Calculated properties

Ag (100)–single-layer ZrS₂ interface by r2SCAN+rVV10 => ideal work of separation (unrelaxed) 0.886 J/m2, vertical separation d_z at the interface 2.43 Å, work function Φ of the contact 4.339 eV, change in E_vac after adding the 2D layer 0.898 eV
Sr₂Ru₂NiIrAs₄ [C222], -3.6% (010) biaxial strain, out-of-plane dimension fixed by GGA-PBEsol => calculated electronic band gap 0.00 eV
LiLaZr₂N₄ [Cmcm] by HSE => calculated minimum direct band gap 1.18 eV, calculated electronic band gap E_g with SOC included 0.89 eV
defect chalcopyrite ZnGa₂S₄ [I4̄], substitutional nitrogen on the sulfur site (N_S) by r2SCAN with HSE06 band edges => (0/−) level relative to the valence band maximum 1.38 eV, (0/−) level's depth below the conduction band minimum 2.16 eV
N [P42/mnm] by r2SCAN50 (remark: doubtful: it includes the strain energy of another functional's geometry) => total energy with respect to the P63/mmc structure -5.34 meV/atom
lillianite (Pb₃Bi₂S₆) by BEEF-vdW (remark: from a calculation that gave no moduli) => elastic modulus C11 81.6 GPa, elastic modulus C12 29.5 GPa, elastic modulus C13 23.5 GPa, elastic modulus C33 78.1 GPa, elastic modulus C44 -1.7 GPa, elastic modulus C66 25.9 GPa
BiO(NO₃) [Pcca] by r2SCAN+rVV10 => rigidity modulus 32.8 GPa, Young's modulus 84.3 GPa, Poisson's coefficient ν 0.29, theoretical density 6.50 g/cm³, hydrostatic bulk modulus 61.4 GPa, universal anisotropy index A^U 0.62; vs experiment: BiO(NO3) (phase not stated): density = 4.93 g/cm³ (298 K)
ScPt₂Sn [Pmmn], Mössbauer hyperfine parameters of 119Sn by r²SCAN => tin isomer shift referenced to SnO₂ or CaSnO₃ 1.50 mm/s, Sn quadrupole splitting 0.63 mm/s, electric field gradient V_zz at Sn -7.54 ×10²¹ V/m², asymmetry parameter of the electric field gradient at Sn 0.04
BaSr₂ZrO₅ [Immm], electron transport by HSE06 with spin–orbit coupling => Seebeck coefficient (1e+18 cm⁻³ doping, 900 K) -689 uV/K, Seebeck coefficient (1e+19 cm⁻³ doping, 900 K) -491 uV/K, Seebeck coefficient (1e+20 cm⁻³ doping, 900 K) -297 uV/K, Seebeck coefficient (1e+21 cm⁻³ doping, 900 K) -123 uV/K
Mg3Pd7 [C2/m] by r²SCAN => calculated electronic band gap 0.00 eV
GeSbTe₃ [P2₁/m] by r2SCAN+rVV10 => rigidity modulus 10.9 GPa, Young's modulus 29.5 GPa, Poisson's coefficient ν 0.35, theoretical density 6.33 g/cm³, hydrostatic bulk modulus 31.5 GPa, universal anisotropy index A^U 0.62
Ti₂NbMo [Imm2] by r²SCAN => bulk modulus 150 GPa